Calculated properties

[DFT (r2SCAN)] InZn5Cu6 (space group Cmmm, orthorhombic): reflectance (450 nm) = 54 %, reflectance (550 nm) = 45 %, reflectance (633 nm) = 69 %, reflectance (650 nm) = 80 %
[r²SCAN+rVV10] TiNiTe2 (space group Pmna, orthorhombic): reflectance (450 nm) = 42 %, reflectance (550 nm) = 43 %, reflectance (633 nm) = 44 %, reflectance (650 nm) = 43 %
[DFT (r2SCAN)] Zr3CoCu2 (space group Cmmm): reflectance (450 nm) = 42 %, reflectance (550 nm) = 47 %, reflectance (633 nm) = 51 %, reflectance (650 nm) = 52 %
[DFT (r2SCAN)] Hf3B3C (space group Cmcm): reflectance (450 nm) = 48 %, reflectance (550 nm) = 47 %, reflectance (633 nm) = 46 %, reflectance (650 nm) = 46 %
[r²SCAN+rVV10] HfLa4As5 (space group I4, tetragonal): reflectance (450 nm) = 38 %, reflectance (550 nm) = 37 %, reflectance (633 nm) = 37 %, reflectance (650 nm) = 37 %
[DFT (r2SCAN)] BiAg2Pd2 (space group C2/m, monoclinic): reflectance (450 nm) = 51 %, reflectance (550 nm) = 58 %, reflectance (633 nm) = 59 %, reflectance (650 nm) = 60 %
[DFT (r2SCAN)] Sn2Pt4Ba (space group I4/mcm, tetragonal): reflectance (450 nm) = 42 %, reflectance (550 nm) = 45 %, reflectance (633 nm) = 45 %, reflectance (650 nm) = 46 %
[DFT (r2SCAN)] In2Rh4LaCa (space group P-6m2, hexagonal): reflectance (450 nm) = 53 %, reflectance (550 nm) = 56 %, reflectance (633 nm) = 58 %, reflectance (650 nm) = 57 %
[DFT (r2SCAN)] FeZn3 (space group Pm-3m): reflectance (450 nm) = 48 %, reflectance (550 nm) = 49 %, reflectance (633 nm) = 48 %, reflectance (650 nm) = 47 %
[DFT (r2SCAN)] In5Mg5Ba2 (space group Pmmm, orthorhombic): reflectance (450 nm) = 64 %, reflectance (550 nm) = 65 %, reflectance (633 nm) = 66 %, reflectance (650 nm) = 66 %
[DFT (r2SCAN)] SnLa3O6 (space group Cmc2_1, orthorhombic): reflectance (450 nm) = 13 %, reflectance (550 nm) = 10 %, reflectance (633 nm) = 12 %, reflectance (650 nm) = 14 %
[DFT (r2SCAN)] ordered BaMg1.5Cd0.5 (space group P6_3/mmc, hexagonal): reflectance (450 nm) = 58 %, reflectance (550 nm) = 59 %, reflectance (633 nm) = 67 %, reflectance (650 nm) = 68 %